{"compound": "monoclinic La₃Sb₃N", "space_group": "No. 12", "method": "r2SCAN+rVV10", "crystal density [g/cm3]": 6.49, "formation energy ΔE_cp relative to the most competing phases [meV/atom]": 43, "cohesive energy (E_coh) [eV atom⁻¹]": 5.02, "Fermi-level density of states [per eV per atom]": 0.29}
{"compound": "amorphous Hf83Zr17 oxide", "method": "r2SCAN+rVV10", "remark": "a learned potential made the glass", "κ_min (Cahill-Pohl, 300 K) [W m-1 K-1]": 0.93, "high-temperature k_min from the Cahill model [W m-1 K-1]": 1.0, "longitudinal elastic wave speed [km s⁻¹]": 4.88, "transverse sound velocity v_t [km s⁻¹]": 2.54}
{"compound": "tetragonal Ti₅AlTe₂", "space_group": "No. 140", "method": "DFT-r2SCAN", "volume magnetization μ_0M [T]": 0.064, "spin polarization at E_F [%]": 17}
{"compound": "hexagonal Al₃BC₃", "space_group": "No. 194", "method": "DFT-r2SCAN", "mean Bader charge on aluminum atoms [e]": 2.40, "mean Bader charge on boron atoms [e]": 1.95, "mean Bader charge on carbon atoms [e]": -3.04}
{"compound": "rhombohedral Ho₂ScOs₇B₂", "space_group": "No. 160", "method": "DFT-r2SCAN", "crystal density [g/cm3]": 15.67, "formation energy ΔE_cp relative to the most competing phases [meV/atom]": 113, "Fermi-level density of states [per eV per atom]": 0.77}
{"compound": "tetragonal Ag₂GaBSe₄", "space_group": "No. 82", "method": "an optimally tuned hybrid with spin-orbit coupling", "theoretical band-gap energy [eV]": 2.18}
{"compound": "monoclinic titanium tritelluride (TiTe₃)", "space_group": "No. 11", "system": "P = 8 GPa", "method": "rVV10", "min. optical phonon freq. at Γ (imag. as negative) [cm-1]": 44.22}
{"compound": "monoclinic CsK₂Mn(PO₄)₂", "space_group": "No. 12", "method": "r2SCAN+U", "net magnetic moment μ [μ_B/atom]": 0.00}
{"compound": "orthorhombic YPd₂Ge", "space_group": "No. 62", "method": "DFT-r2SCAN", "orbital-resolved DOS at E_F for Y 4d (eV⁻¹ per Y atom)": 0.44, "orbital-resolved DOS at E_F for Pd 4d (eV⁻¹ per Pd atom)": 0.16, "orbital-resolved DOS at E_F for Ge 4s (eV⁻¹ per Ge atom)": 0.017, "orbital-resolved DOS at E_F for Ge 4p (eV⁻¹ per Ge atom)": 0.36}
{"compound": "2H-CuFeO2", "space_group": "P63/mmc", "system": "at 600 K", "method": "r2SCAN+U", "median mean free path of heat-carrying phonons [nm]": 41, "median velocity of the phonons responsible for heat conduction [km s⁻¹]": 3.9, "median relaxation time of heat-carrying phonons [ps]": 9.6}
{"compound": "orthorhombic RbLiHfS₃", "space_group": "No. 63", "method": "DFT-r2SCAN", "high-frequency edge of the phonon DOS [cm-1]": 525, "maximum ω_LO(Γ) [cm-1]": 525, "DOS-weighted average phonon frequency ω_av [cm-1]": 219, "Debye temperature from the mean phonon frequency [K]": 420, "maximum phonon gap [cm-1]": 67, "zero-point energy [meV/atom]": 40.7}
{"compound": "monoclinic Ba₃SrN₂F₂", "space_group": "No. 8", "method": "DFT-HSE06", "theoretical minimum direct energy gap [eV]": 2.17}
{"compound": "rhombohedral mercury titanate (HgTiO₃)", "space_group": "No. 148", "method": "DFT-HSE06", "mean atomic volume [Å³ per atom]": 12.3}
{"compound": "Ba3Y2O6", "space_group": "I4/mmm", "system": "Ba vacancy, site 4e at 0 0 0.18, in the growth that favours it most", "method": "r2SCAN with HSE06 band edges", "remark": "further charges may be stable", "formation energy (charge -1, Fermi level at VBM) [eV]": 3.60, "formation energy (charge -2, Fermi level at VBM) [eV]": 4.31}
{"compound": "tetragonal BaPb₂IF₅", "space_group": "No. 129", "method": "DFT-r2SCAN", "electron band mass [m_0]": 0.46}
{"compound": "Ce2Ni4GeSi3", "space_group": "P-4m2", "method": "DFT-r2SCAN", "minimum Ni–Si interatomic distance [Å]": 2.34, "minimum Ni–Ge interatomic distance [Å]": 2.35, "minimum Ce–Si interatomic distance [Å]": 3.08}
{"compound": "SnTe3", "space_group": "P4/mmm", "method": "DFT-r2SCAN", "heat of formation [eV atom⁻¹]": -0.06}
{"compound": "rhombohedral SrBi₂Te₄(0001) surface", "space_group": "No. 166", "system": "Te termination above Bi, from the bulk band edges", "method": "DFT-HSE06", "surface ionisation energy [eV]": 5.48}
{"compound": "tetragonal Sr₂Cu₂ZnO₂S₂", "space_group": "No. 139", "system": "mobile electrons", "method": "r2SCAN + SOC", "Seebeck coefficient α for a doping density of 1e+18/cm³ at 900 K [μV K⁻¹]": -453, "Seebeck coefficient α for a doping density of 1e+19/cm³ at 900 K [μV K⁻¹]": -260, "Seebeck coefficient α for a doping density of 1e+20/cm³ at 900 K [μV K⁻¹]": -101}
{"compound": "K2CrRh2S6", "space_group": "C2/m", "method": "DFT-r2SCAN", "net magnetic moment μ [μ_B/atom]": 0.18}
{"compound": "cubic ordered InAs₀.₇₅P₀.₂₅", "space_group": "No. 215", "system": "mobile electrons", "method": "HSE06 + SOC", "maximum power factor divided by relaxation time at room temperature [×10¹⁰ W/(m K² s)]": 0.74, "maximum power factor divided by relaxation time at 600 K [×10¹⁰ W/(m K² s)]": 2.1, "maximum power factor divided by relaxation time at 900 K [×10¹⁰ W/(m K² s)]": 3.8}
{"compound": "trigonal YSc₄GaN₆", "space_group": "No. 156", "method": "PET-OMat-S+D3(BJ) (machine-learned potential)", "mean atomic volume [Å³ per atom]": 11.4}
{"compound": "Sc5RuAl2", "space_group": "Pbam", "method": "DFT-r2SCAN", "ε′(633 nm)": -1.2, "imaginary relative permittivity (2nk) at 633 nm": 19}
{"compound": "MoTeSe", "space_group": "Pmn21", "method": "DFT-r2SCAN", "bulk modulus B [GPa]": 101}
{"compound": "perovskite InCrO₃", "method": "r2SCAN+U", "mean atomic volume [Å³ per atom]": 10.5}
{"compound": "orthorhombic Ru₆Sn₅P", "space_group": "No. 71", "method": "DFT-r2SCAN", "heat of formation [eV atom⁻¹]": -0.01}
{"compound": "hexagonal La₂NiPdSb₂", "space_group": "No. 187", "method": "DFT-r2SCAN", "N(E_F) including spin-orbit coupling [per eV per atom]": 0.26}
{"compound": "triclinic C₄H₂₀N₁₈O₂", "space_group": "No. 2", "method": "r2SCAN+rVV10", "hull distance [meV/atom]": 198, "cohesive energy (E_coh) [eV atom⁻¹]": 4.01, "crystal density [g/cm3]": 1.62}
{"compound": "tetragonal FeAlSi", "space_group": "No. 107", "method": "DFT-r2SCAN", "logarithmic volume derivative of the magnetic moment": 1.85, "inverse volume compressibility [GPa]": 163}
{"compound": "MoSiGe", "space_group": "P3212", "method": "DFT-PBEsol", "min. optical phonon freq. at Γ (imag. as negative) [cm-1]": 149.9}
{"compound": "Zr7Co2Se2", "space_group": "Imm2", "method": "DFT-r2SCAN", "occupation n_4d per Zr atom": 3.1, "occupied Zr 4d band centre relative to E_F [eV]": -1.93, "occupation n_3d per Co atom": 7.8, "occupied Co 3d band centre relative to E_F [eV]": -2.15, "occupation n_4p per Se atom": 4.5, "occupied Se 4p band centre relative to E_F [eV]": -5.24}
{"compound": "monoclinic magnesium indium oxide (MgIn₂O₄)", "space_group": "No. 8", "method": "DFT-HSE06", "theoretical minimum direct energy gap [eV]": 2.91, "theoretical E_g (with SOC) [eV]": 2.91}